First-principles data

With vdW-DF3-opt1, we obtain for Cs3LiPd2H4 (Amm2) a unit cell volume (20 atoms) of 455.8 Å³.
With HSE06+D3(BJ), we obtain for In2Ga2SSe3 (Pm) a volume of the conventional unit cell of 200.3 Å³, a number of formula units Z of 1 and a volume per atom of 25.04 Å³.
With r2SCAN+rVV10, we obtain for VOF2 (Cc) a unit cell volume of 190.1 Å³ and a number of atoms in the cell of 16.
With DFT-r2SCAN, we obtain for CoTaTe2 (P21/c) a cell volume of 384.3 Å³ and a number of atoms in the cell of 16.
Calculations on Nb2Pd4Au3 (C2/m) with DFT-r2SCAN yield a cell volume V of 289.3 Å³ and a number of atoms in the cell of 18.
Calculations on Ca2TaO3 (Immm) with DFT-r2SCAN yield a conventional cell volume (Z = 2) of 147.7 Å³ and a volume per atom of 12.30 Å³.
With DFT-r2SCAN, we obtain for La2Mg3N4 (C2/m) a volume of the conventional unit cell of 286.4 Å³ and a number of formula units Z of 2.
Calculations on BaSrZr2S6 (Pmc21) with r2SCANh yield a volume of the conventional unit cell of 487.8 Å³ and a number of formula units Z of 2.
With r2SCAN+rVV10, we obtain for WAg (Pm-3m) a unit cell volume (2 atoms) of 32.43 Å³.
Calculations on Ca5Ag (Pnma) with DFT-r2SCAN yield a conventional cell volume of 902.6 Å³, a number of atoms in the cell of 24 and a volume per atom of 37.61 Å³.
With PET-MAD-S 1.6 (machine-learned potential), we obtain for V2O (P-3m1) a cell volume of 31.02 Å³ and a number of formula units Z of 1.
Calculations on Al2SbAs (P-4m2) with DFT-PBEsol yield a unit cell volume of 103.5 Å³, a number of formula units Z of 1 and a volume per atom of 25.89 Å³.
With PBE+D3(BJ), we obtain for SnSiS2Se2 (P2/m) a conventional cell volume of 132.6 Å³, a number of formula units Z of 1 and a volume per atom of 22.09 Å³.
With DFT-HSE06, we obtain for Sr2LuNbO6 (P21/c) a volume of the conventional unit cell (Z = 2) of 274.8 Å³ and a volume per atom of 13.74 Å³.
Calculations on CsAu3O2 (P-3m1) with DFT-PBEsol yield a cell volume V of 152.4 Å³, a number of atoms in the cell of 6 and a volume per atom of 25.41 Å³.
With DFT-r2SCAN, we obtain for CsBa11Th4Au24Zn8 (Cmmm) a unit cell volume (Z = 2) of 2600 Å³.